Calculated properties

Crystal, Space group, Functional, Remark, Result, measured
ordered K0.5Na0.5BiTi2O6, "Amm2, orthorhombic", r2SCAN, -, energy above the hull (EAH) 20 meV per atom; E_coh 5.61 eV per atom; density 5.59 g/cm³; formation energy E_f calculated with spin–orbit coupling (SOC) -2.602 eV per atom, -
C16H12Cl4N2, "P21/c, monoclinic", r²SCAN+rVV10, -, energy above the hull (EAH) 313 meV per atom; E_coh 4.92 eV per atom; density 1.63 g/cm³, -
Cs3TlHg2Br8, "P-3m1, trigonal", r²SCAN+rVV10, -, energy above the hull (EAH) 55 meV per atom; E_coh 2.51 eV per atom; density 4.84 g/cm³; formation energy E_f calculated with spin–orbit coupling (SOC) -1.214 eV per atom, -
Li2PtS2, Immm, r2SCAN, -, energy above the hull (EAH) 57 meV per atom; E_coh 4.02 eV per atom; density 5.41 g/cm³; formation energy E_f calculated with spin–orbit coupling (SOC) -1.057 eV per atom, -
FeVO4, P-1, r²SCAN+U+rVV10, -, energy above the hull (EAH) 6 meV per atom; density 4.06 g/cm³, FeVO4 (phase not stated): density 3.65 g/cm³ (crystalline phase)
GdHICl, "P-3m1, trigonal", r²SCAN+rVV10, -, energy above the hull (EAH) 11 meV per atom; E_coh 4.07 eV per atom; density 5.68 g/cm³; formation energy E_f calculated with spin–orbit coupling (SOC) -1.718 eV per atom, -
Rb6Be8O11, "P-1, triclinic", r2SCAN, -, energy above the hull (EAH) 23 meV per atom; E_coh 5.01 eV per atom; density 3.42 g/cm³, -
Sr3Al3NbSi2O14, "P321, trigonal", r2SCAN, -, energy above the hull (EAH) 0.0 meV per atom; E_coh 6.40 eV per atom; density 4.05 g/cm³, -
RbErGeBr6, P312, r²SCAN+rVV10, 4f levels left out, energy above the hull (EAH) 27 meV per atom; density 4.12 g/cm³, -
CeCuSbH, "P3m1, trigonal", r2SCAN, -, energy above the hull (EAH) 0.0 meV per atom; E_coh 4.00 eV per atom; density 7.31 g/cm³; formation energy E_f calculated with spin–orbit coupling (SOC) -0.806 eV per atom, -
Ti5CuIn4, "P4/mmm, tetragonal", r2SCAN, -, energy above the hull (EAH) 27 meV per atom; E_coh 3.91 eV per atom; density 6.99 g/cm³, -
Mo(PO4)F, "C2/m, monoclinic", r²SCAN+U, -, energy above the hull (EAH) 26 meV per atom; density 3.80 g/cm³, -